Computed values

When a (11-1)-oriented MnOF2 surface (P21/c) (F termination above F and MnF, from the bulk band edges) is calculated with r²SCAN, the surface ionization potential (IP) is 6.2 eV.

We ran HSE06 on Na2MgHfSe4 (P2/m) and found that its theoretical band gap is 1.7 eV.

We ran HSE06 on A15 Fe (remark: without LO-TO splitting) and found that its ω_max(Γ) is 376 cm-1.

When ScHf3Zr3N8 (R-3m) is calculated with r²SCAN, the Im ε_inter at ħω = 0.5 eV is 1.6, the Im ε_inter at ħω = 0.75 eV is 0.40, the Im ε_inter at ħω = 1 eV is 0.21, the Im ε_inter at ħω = 1.25 eV is 0.31, the Im ε_inter at ħω = 1.5 eV is 0.46 and the Im ε_inter at ħω = 2 eV is 2.8.

We ran r²SCAN+rVV10 on BaIn3Bi4 (C2/m) (remark: metallic, and in good metals electrons carry most of the heat) and found that its bulk/shear modulus ratio is 4.88, its speed of sound (longitudinal) is 2.46 km/s, its vt is 0.99 km/s, its average sound velocity is 1.12 km/s, its Debye temperature θD is 104 K and its lower limit of lattice thermal conductivity is 0.24 W/m·K.

When Bi2ZnO6 (P-31m) is calculated with r²SCAN, the 1D u_rms(Bi) at 298 K is 0.074 Å, the 1D u_rms(Zn) at 298 K is 0.098 Å and the 1D u_rms(O) at 298 K is 0.087 Å.

When CsAgPSe3 (P21/c) is calculated with r²SCAN+rVV10, the cell volume per atom is 29 Å³/atom.

When Cu2Cr3HfS8 (Pmna) (at 600 K) is calculated with r²SCAN, the frequency below which phonons contribute 50% of κL in 100 nm grains is 47 cm-1 and the frequency below which phonons contribute 90% of κL in 100 nm grains is 143 cm-1.

We ran r²SCAN+rVV10 on Cs2LiScCl6 (R-3m) and found that its root mean square atomic displacement (Cs, ∥ c, 298 K) is 0.154 Å, its √⟨u_⊥c²⟩ of Cs at 298 K is 0.142 Å, its root mean square atomic displacement (Li, ∥ c, 298 K) is 0.151 Å, its √⟨u_⊥c²⟩ of Li at 298 K is 0.179 Å, its root mean square atomic displacement (Sc, ∥ c, 298 K) is 0.106 Å and its √⟨u_⊥c²⟩ of Sc at 298 K is 0.114 Å.

We ran HSE06 with r²SCAN's spin-orbit shift on CdPSe3 on InSe and found that its theoretical band gap Eg of the bottom layer is 2.39 eV and its theoretical band gap Eg of the top layer is 2.37 eV.

When Sc6Sn2As (P-62m) is calculated with r²SCAN, the mean imaginary part of the interband dielectric function from 800 to 2500 nm is 23.

We ran r²SCAN on Ba2Sr5B4S13 (C2/c) and found that its C44 is 19.4 GPa, its C55 is 26.6 GPa, its C66 is 20.0 GPa, its C15 is -3.7 GPa, its C25 is 0.6 GPa and its C35 is 4.2 GPa.

When Ba2La2Sb2O (I4/mmm) is calculated with r²SCAN+rVV10, the principal component of the electric field gradient at the oxygen site is 4.44 ×10²¹ V/m², the quadrupole asymmetry parameter for oxygen is 0.00, the O NQCC (absolute value) is 2.75 MHz and the highest O NQR frequency is 0.824 MHz.

We ran r²SCAN+rVV10 shifted to the HSE06 gap on ordered CsMg0.5Cd0.5Br3 (R-3m) and found that its long-wavelength limit of the optical refractive index n∞ is 1.83, its clamped-ion dielectric permittivity ε(∞) is 3.36, its refractive index n (λ = 589 nm) is 1.87, its zero-frequency electronic birefringence Δn(0) is 0.005, its birefringence at a wavelength of 589 nm is 0.005 and its Abbe number is 29.

We ran r²SCAN on NiPt3 (Cmmm) and found that its DOS at the Fermi level (SOC included) is 0.90 per eV per atom and its E_coh with spin-orbit coupling is 5.08 eV atom⁻¹.

When Cu2PS4 (I-42m) is calculated with r²SCAN, the principal component of the electric field gradient at the copper site is -1.81 ×10²¹ V/m², the quadrupole asymmetry parameter for copper is 0.00, the Cu NQCC (absolute value) is 9.61 MHz, the highest Cu NQR frequency is 4.80 MHz, the principal component of the electric field gradient at the phosphorus site is -0.03 ×10²¹ V/m² and the principal component of the electric field gradient at the sulfur site is 16.3 ×10²¹ V/m².

When interstitial H in rock-salt CaO (Fm-3m) (in the growth that favours it most) is calculated with r²SCAN with HSE06 band edges, the defect formation energy at the valence band maximum (q = +1) is -0.94 eV, the defect formation energy at the valence band maximum (q = 0) is 3.54 eV and the defect formation energy at the valence band maximum (q = -1) is 6.34 eV.

When Ni2SbTe2 (P63/mmc) is calculated with r²SCAN+rVV10, the average phonon frequency of the Ni atoms is 186 cm-1, the average phonon frequency of the Sb atoms is 129 cm-1 and the average phonon frequency of the Te atoms is 113 cm-1.

When C8H9Cl2NO4 (P-1) is calculated with r²SCAN with spin–orbit coupling, the r²SCAN energy gap with spin-orbit interaction is 1.53 eV.

We ran r²SCAN with HSE06 band edges on a vacant Fe site in marcasite FeTe2 (at the defect's most favorable μ limit) (remark: further charges may be stable) and found that its defect formation energy E^f for a mid-gap Fermi level is 0.66 eV.

We ran r²SCAN on BaMg2V2O8 (R-3) (at 300 K) and found that its lattice contribution to the thermal conductivity parallel to a is 4.2 W/m·K, its κ_lat (b axis) is 4.2 W/m·K and its lattice thermal conductivity κl in the c direction is 1.9 W/m·K.

When the (10-10) surface of Cs2Mo3As3 (P-6m2) (ending in Cs over As) is calculated with r²SCAN+rVV10, the workfunction is 3.2 eV.

When NaCu2UBr8 (P-1) is calculated with r²SCAN+U shifted to the HSE06 gap, the long-wavelength limit of the optical refractive index n∞ is 2.04, the clamped-ion dielectric permittivity ε(∞) is 4.17, the refractive index n (λ = 589 nm) is 1.64, the zero-frequency electronic birefringence Δn(0) is 0.173, the birefringence at a wavelength of 589 nm is 0.540 and the E_onset (direct absorption, α = 1/μm) is 1.42 eV.

We ran r²SCAN+rVV10 on Ia-3 AgSbF6(100) on Fm-3m SrSe(100) and found that its work of separation is 0.790 J/m², its shortest interfacial contact distance is 2.45 Å and its interfacial dipole energy is 0.858 eV.

We ran r²SCAN on Y2Si4CN6 (P21/c) and found that its theoretical band gap is 3.6 eV.

We ran r²SCAN+rVV10 on a TaMoN(001) [P4/nmm]/Sr3GeO(010) [Pnma] stack and found that its shortest interfacial contact distance is 2.03 Å and its interfacial dipole energy is 0.76 eV.

We ran r²SCAN on a (110)-oriented Ni3Cu5 surface (Cmmm) and found that its γ_surf is 2.0 J/m².

We ran r²SCAN+rVV10 and r²SCAN on ZnAlSbTe (R3m) and found that its centre of the most intense infrared absorption band is 324 cm-1, its intensity of the strongest infrared line is 334 km/mol, its total intensity of the IR-active modes is 781 km/mol and its highest polar LO phonon frequency is 337 cm-1.

We ran PBEsol on SnCdTeSe (P4/mmm) and found that its heat of formation is -0.3 eV atom⁻¹.

When Bi2RuO6 (P42/mnm) is calculated with r²SCAN, the DOS at the Fermi level (SOC included) is 0.23 per eV per atom.

We ran r²SCAN+rVV10 on a (01-12)-oriented SiSF8 surface (R3m) (remark: may be polar) and found that its γ_surf is 0.2 J/m².

We ran r²SCAN+rVV10 on C24H12B2N4S4 (P-1) and found that its theoretical band gap is 0.6 eV.